Calculated properties

formula & space group & functional & result \\
\hline
beta-CdC$_2$O$_4$ & - & r2SCAN & conventional cell volume 164.9 Å³; number of formula units Z 2; volume per atom 11.78 Å³ \\
MgLi$_2$GeSeS$_3$ & P1, triclinic & r²SCAN+SOC & conventional cell volume 174.0 Å³; number of atoms in the cell 8 \\
C$_{32}$H$_{32}$N$_2$O$_4$Zn & C2, monoclinic & r²SCAN+rVV10 & conventional cell volume 1288 Å³; number of atoms in the cell 142 \\
Ti$_3$ZnO$_7$ & Cc, monoclinic & HSE06 & conventional cell volume (Z = 4) 448.8 Å³ \\
SnHg$_3$Pb$_2$S$_6$ & P3m1, trigonal & optB88-vdW & conventional cell volume (12 atoms) 288.7 Å³ \\
GaSiO3 & P-31m & r²SCAN+rVV10 & conventional cell volume (10 atoms) 113.7 Å³ \\
HgPb3 & Pm-3m & r2SCAN & conventional cell volume (4 atoms) 117.6 Å³ \\
clinoenstatite-type MgGeO$_3$ & - & PET-MAD-S 1.6 (machine-learned potential) & conventional cell volume 434.3 Å³; number of formula units Z 8 \\
ScSiGeNbO$_8$ & I$\bar{4}$m2, tetragonal & r2SCAN & conventional cell volume 260.3 Å³; number of formula units Z 2 \\
Co$_3$Mn & P$\bar{6}$m2, hexagonal & SevenNet-0 (machine-learned potential) & conventional cell volume 41.42 Å³; number of atoms in the cell 4 \\
SrO & P4$_2$/mnm, tetragonal & r²SCAN+D4 & conventional cell volume (8 atoms) 180.1 Å³ \\
SnPbSSe & P2$_1$/m, monoclinic & PBEsol & conventional cell volume (Z = 2) 207.5 Å³ \\
Ag & Im$\bar{3}$m, cubic & r2SCAN & conventional cell volume 35.00 Å³; number of atoms in the cell 2 \\
Mn$_3$NiMg$_4$O$_8$ & C222, orthorhombic & r²SCAN+U & conventional cell volume (32 atoms) 317.8 Å³ \\
CoPtFe$_3$Mn & Pmm2, orthorhombic & PET-OMat-S (machine-learned potential) & conventional cell volume (Z = 1) 70.11 Å³; volume per atom 11.68 Å³ \\
Li$_2$SbAsO$_6$ & R3, rhombohedral & SCAN & conventional cell volume (hexagonal axes, 30 atoms) 309.8 Å³ \\
rocksalt CaS & - & r2SCAN & conventional cell volume (8 atoms) 184.5 Å³ \\
CuIr$_2$Pt & P4/mmm, tetragonal & OFR2 & conventional cell volume (4 atoms) 55.03 Å³; volume per atom 13.76 Å³ \\
Sn$_3$AlNb$_2$ & Fdd2, orthorhombic & HSE06 & conventional cell volume (Z = 8) 1040 Å³; volume per atom 21.68 Å³ \\
Zr$_2$FeLiO$_6$ & R3, rhombohedral & MACE-MPA-0 (machine-learned potential) & conventional cell volume (hexagonal axes, 30 atoms) 358.9 Å³ \\
GaIn$_2$N$_3$ & Imm2, orthorhombic & r2SCAN & conventional cell volume 169.5 Å³; number of formula units Z 2 \\
Bi$_2$RhMg$_2$ & I4$_1$/amd, tetragonal & r²SCAN+rVV10 & conventional cell volume 484.0 Å³; number of formula units Z 4 \\
AgTe$_3$ & Im$\bar{3}$m, cubic & PBE & conventional cell volume (8 atoms) 232.1 Å³; volume per atom 29.02 Å³ \\
ordered Rb$_{0.5}$K$_{0.5}$Br & P4/mmm, tetragonal & PBE & conventional cell volume 139.8 Å³; number of atoms in the cell 4 \\